First-principles data

DFT (r2SCAN) gives La6ReO12 in R-3 an average partial charge on lanthanum by Bader partitioning of 2.13 e, an average partial charge on rhenium by Bader partitioning of 2.84 e and an average partial charge on oxygen by Bader partitioning of -1.30 e.